Simulation summary

Ca3Pd2Zn4 (space group #12) | DFT (r2SCAN) | product of resistivity and electron mean free path along the least favourable axis 17.4 ×10⁻¹⁶ Ω m²
Rb2Sc2USe6 (space group #12) | r2SCAN+rVV10 | E_hull 0.0 meV/atom | E_coh 4.72 eV/atom | crystallographic density Dx 4.82 g cm⁻³
Mg2ZnAl3 (space group #8) | DFT (r2SCAN) | width of the hyperbolic frequency range 0.00 eV | mean imaginary dielectric constant ε₂ due to interband transitions at wavelengths of 800 to 2500 nm 33
LaY3Ga4 (space group P4/mmm) | DFT (r2SCAN) | plasma frequency 4.03 eV | rms Fermi velocity ⟨v_F²⟩^(1/2) 5.85 ×10⁵ m/s | ρ0λ product 19.5 ×10⁻¹⁶ Ω m² | minimum plasma energy ħω_p 3.73 eV | maximum plasma energy ħω_p 4.18 eV | resistivity–mean free path product along the best axis 18.8 ×10⁻¹⁶ Ω m²
Ga2SnTe (space group #122) | r2SCAN+rVV10 | bulk modulus K 47 GPa
Ni2Au3Zn4 (space group #12) | DFT (r2SCAN) | bare Drude plasma energy 6.63 eV | minimum principal-axis bare plasma energy ħω_p,min 5.97 eV | −ε1/ε2 at 633 nm 0.50 | solar absorptance of an opaque sample 33 % | VLT (10 nm film) 28 % | width of the hyperbolic frequency range 0.00 eV
chalcopyrite InGaP2 | DFT (r2SCAN) | E_hull 12 meV/atom | E_coh 3.44 eV/atom | crystallographic density Dx 4.48 g cm⁻³
Ag2AlF5 (space group #71) | DFT (r2SCAN) | effective mass of holes in the a direction 4.1 m_0 | mh* (∥ b) 5.7 m_0 | m*h,∥c 24 m_0
Sm2(CN2)3 (space group #167) | DFT (r2SCAN) | κL along a at room temperature (BTE, r2SCAN) 1.48 W/mK | component of the lattice thermal conductivity tensor along b at room temperature (DFT-r2SCAN, BTE) 1.48 W/mK | κL along c at room temperature (r2SCAN-BTE) 2.75 W/mK | mean free path above which phonons carry half of the heat at room temperature (Boltzmann transport, r²SCAN) 11.9 nm | isotope-pure κph at room temperature, averaged over directions (BTE, r2SCAN) 1.91 W/mK | four-phonon scattering rate of heat-carrying phonons normalized to their total rate at room temperature (Boltzmann equation, r2SCAN functional) 43.6 %
MgZn4Se5 (space group #36) | DFT (r2SCAN) | crystallographic density Dx 4.82 g cm⁻³ | ΔE vs. competing phases 9 meV/atom | E_coh 2.99 eV/atom
ScMg14Zn (space group #123) | DFT (r2SCAN) | absorptive part of the interband relative permittivity at 3 eV 5.1 | absorptive part of the interband relative permittivity at 5 eV 0.96
Sr2Cu3O4Br2 (space group I4/mmm) | PBEsol+U | frequency of the strongest IR mode 466 cm⁻¹ | intensity of the strongest IR band 1982 km/mol | sum of infrared (IR) band intensities 4811 km/mol | highest longitudinal-optic (LO) polar mode frequency 625 cm⁻¹
Be3Bi2P4 (space group #12) | r2SCAN+rVV10 | average volume per atom 20.0 A^3/atom
CaMg2Ge (space group #129) | DFT (r2SCAN) | 400–700 nm absorption cross section per volume of a sphere in water in the small-particle limit 13 μm²/μm³ | 700–1350 nm absorption cross section per volume of a sphere in water in the small-particle limit 7.4 μm²/μm³
LaAu3Sc4O12 (space group #204), at 300 K | DFT (r2SCAN) | frequency ω at which the normalized cumulative κL reaches 50% 62 cm⁻¹ | frequency ω at which the normalized cumulative κL reaches 90% 191 cm⁻¹
C14H7N3O6 (space group #13) | r2SCAN+rVV10 | E(VB) − E(VB−1) 0.00 eV